HfNi2B2 (I4/mmm), B_Ni^0 center, 25-atom cell, μi = μi(pure element) by HSE06 hybrid DFT (remark: doubtful: it includes the strain energy of another functional's geometry) => energy of formation 1.09 eV
SrAgTeF (P4/nmm), Va_F^0 center, F-rich by r2SCAN meta-GGA => energy of formation 6.62 eV
La3SeS2 (P-3m1), La_i^0 center, 24-atom cell, μi = μi(pure element) by TM (remark: doubtful: it includes the strain energy of another functional's geometry) => energy of formation 4.64 eV
SrAuZn2Ga (I4mm), neutral Ga interstitial, 25-atom cell, from the pure elements by optB88-vdW (remark: doubtful: it includes the strain energy of another functional's geometry) => energy of formation 1.64 eV
Rb3TaS2Se2 (Fmm2), neutral Xe interstitial, 32-atom cell, from the pure elements by PET-OMat-S (machine-learned potential) => energy of formation 2.00 eV
Zr8N7 (C2/m), Va_N^0 center, N-rich by r2SCAN meta-GGA => energy of formation 3.66 eV
double perovskite La2MgSnO6, Va_O^0 center, O-rich by r2SCAN+rVV10 => energy of formation 5.20 eV
ordered Na0.75Li0.25CdAlP2 (P1), Va_Cd^0 center, Cd-rich by r2SCAN meta-GGA => energy of formation 2.05 eV
ScHfN (P3m1), Hf_Sc^0 center, 27-atom cell, μi = μi(pure element) by r2SCAN-L (remark: doubtful: it includes the strain energy of another functional's geometry) => energy of formation 0.02 eV
AgAl5 (P4/mmm), H_i^0 center, supercell size: 24 atoms, chemical potential limit: Al-rich by DFT (PBEsol) => energy of formation 0.55 eV
RbZn4P3 (P4/mmm), neutral Zn vacancy, Zn-rich by r2SCAN meta-GGA => energy of formation 1.37 eV
RbNdP4O12 (C2/c), Va_O^0 center, 8f site at (0.1, 0.38, 0.44), O-rich conditions by r2SCAN meta-GGA => energy of formation 4.00 eV
Sr3Au8Ge3 (Pnnm), Va_Au^0 center, at (0.19, 0.5, 0), Wyckoff 4g, in the Au-rich regime by r2SCAN meta-GGA => energy of formation 0.65 eV
AuAg2Sn (P4/mmm), Ag_Au^0 center, 32-atom cell, μi = μi(pure element) by DFT (PBEsol) => energy of formation 0.15 eV
MnB (Cmcm), Va_Mn^0 center, Mn-rich by r2SCAN meta-GGA => energy of formation 2.85 eV
Sc6NiZn5 (Cmmm), neutral Zn-on-Sc antisite (next to 1 Ni, 6 Sc and 7 Zn), 36-atom cell, from the pure elements by vdW-DF (remark: doubtful: it includes the strain energy of another functional's geometry) => energy of formation 0.37 eV
ordered InP0.75As0.25 (P3m1), In_i^0 center, 32-atom cell, μi = μi(pure element) by DFT-LDA (remark: doubtful: it includes the strain energy of another functional's geometry) => energy of formation 1.90 eV
La3RhIn5 (P-62m), Va_La^0 center, La-rich by r2SCAN meta-GGA => energy of formation 3.55 eV
CaNi3Al2 (P6/mmm), Va_Ca^0 center, 36-atom cell, μi = μi(pure element) by DFT (PBEsol) => energy of formation 2.45 eV
Sb2O3 (Pccn), Va_O^0 center, O-rich chemical potential, lattice site 4c, frac. coords. [0.25, 0.25, 0.52] by r2SCAN meta-GGA => energy of formation 3.56 eV
Sn5Si2Ge7 (R3m), Va_Ge^0 center (site 2 of 7), 42-atom cell, μi = μi(pure element) by HSE06 hybrid DFT (remark: doubtful: it includes the strain energy of another functional's geometry) => energy of formation 0.75 eV
K2PbZrTe4 (P2/m), Va_Pb^0 center, 32-atom cell, μi = μi(pure element) by r2SCAN meta-GGA (remark: doubtful) => energy of formation 2.64 eV
ordered Ta0.625Nb0.375C (P4/mmm), Va_Nb^0 center (site 1 of 2), 32-atom cell, μi = μi(pure element) by HSE06 hybrid DFT (remark: doubtful: it includes the strain energy of another functional's geometry) => energy of formation 4.58 eV
V3Ru (Fm-3m), Va_Ru^0 center, supercell size: 32 atoms, chemical potential limit: Ru-rich by optB88-vdW (remark: doubtful: it includes the strain energy of another functional's geometry) => energy of formation 4.22 eV